Computed values

Calculations on RbTaI2Br4 (space group Ama2) with r2SCAN+rVV10 yield a magnetic moment of 0.00 μB per formula unit.